Simulation summary

C16H18S2 in P-1, no. 2 was studied in r2SCAN+rVV10, where its volume of the conventional unit cell (Z = 2) equals 664.6 Å³ and its volume per atom equals 9.230 Å³. trirutile-type MgBi2O6 was studied in HSE06 hybrid DFT, where its unit cell volume (18 atoms) equals 225.9 Å³ and its volume per atom equals 12.55 Å³. Within r2SCAN meta-GGA, Sr5Pd2Ga in I4/mcm is found to have a unit cell volume of 1042 Å³ and a number of formula units Z of 4. Within r2SCAN+rVV10, SnPS3 in R-3, no. 148 is found to have a volume of the unit cell (hexagonal axes) of 722.1 Å³, a number of formula units Z of 6 and a volume per atom of 24.07 Å³. Within SevenNet-0 (machine-learned potential), Mo2CrN in P63/mmc, no. 194 is found to have a unit cell volume of 97.36 Å³ and a number of formula units Z of 2. Within r2SCAN meta-GGA, RbNaO in R-3m (remark: doubtful: two programs disagree under PBEsol) is found to have a cell volume V (hexagonal axes) of 383.8 Å³ and a number of formula units Z of 6. HfPt2Cu in I4/mmm was studied in PET-MAD-S 1.6 (machine-learned potential), where its volume of the unit cell (Z = 2) equals 123.4 Å³. Within SevenNet-0+D3(BJ) (machine-learned potential), Hf2ZrS4Se2 in P-3m1, no. 164 is found to have a unit cell volume (Z = 1) of 200.6 Å³.